{"compound": "tetragonal Co2SrGe2", "space_group": "No. 139", "method": "r2SCAN", "quadrupole coupling size (Co) [MHz]": 21.8, "highest NQR line (Co) [MHz]": 4.66, "field gradient Vzz (Ge) [×10²¹ V/m²]": 10.9, "field gradient's asymmetry (Ge)": 0.09, "quadrupole coupling size (Ge) [MHz]": 51.9, "highest NQR line (Ge) [MHz]": 8.64}
{"compound": "orthorhombic AlZn5Pt6", "space_group": "No. 71", "method": "r2SCAN", "field gradient Vzz (Al) [×10²¹ V/m²]": -0.94, "field gradient's asymmetry (Al)": 0.31, "quadrupole coupling size (Al) [MHz]": 3.35, "highest NQR line (Al) [MHz]": 0.986}
{"compound": "TiCu2", "space_group": "P6/mmm", "method": "optB88-vdW", "volume [Å³ per atom]": 13}
{"compound": "orthorhombic Mo2TiWS8", "space_group": "No. 44", "system": "neutral S antisite on the Mo site (SMo), 24-atom host supercell", "method": "GFN1-xTB (tight binding)", "remark": "doubtful: it relaxed to a cell whose proportions differ from the given one's by over 8%", "density of states within about 0.4 eV of the Fermi level [states/eV per atom]": 0.455}
{"compound": "rhombohedral Rh3Te8", "space_group": "No. 148", "method": "r²SCAN+rVV10", "mean Bader basin volume (Rh) [Å³]": 17.8, "mean Bader basin volume (Te) [Å³]": 27.0}
{"compound": "monoclinic CeLaLi2Se4", "space_group": "No. 10", "method": "r²SCAN+rVV10", "site moments (Ce) [μB]": 1.01}
{"compound": "rhombohedral Al3RuZr2", "space_group": "No. 166", "method": "N12", "lowest optical phonon at the zone centre (negative if imaginary) [cm⁻¹]": 72.93}
{"compound": "monoclinic NiNaF4", "space_group": "No. 14", "method": "r²SCAN+U", "magnetisation [T]": 0.16}